We ran r2SCAN with HSE06 band edges on a vacant Cu site in Cu2 Hg1 S4 Si1 (Pmn21, #31) (in the growth that favours it most) and found that its defect formation enthalpy with the Fermi energy at midgap is 0.09 eV. We ran r2SCAN with HSE06 band edges on a N-on-O substitution in As2 O7 Zn2 (C2/c, #15) (site 8f at 0.13 0.5 0.77, in the growth that favours it most) and found that its defect formation enthalpy with the Fermi energy at midgap is 4.15 eV. We ran r2SCAN+rVV10 with HSE06 band edges on a Nd-on-Cd substitution in Cd2 S1 Se1 (P-4m2, #115) (in the growth that favours it most) and found that its defect formation enthalpy with the Fermi energy at midgap is 0.69 eV. We ran r2SCAN with HSE06 band edges on a vacant O site in Ag2 Ba1 Mg1 O8 V2 (P-3, #147) (site 6g at 0.09 0.33 0.68, in equilibrium with the phases into which the crystal would decompose) and found that its defect formation enthalpy with the Fermi energy at midgap is 3.27 eV.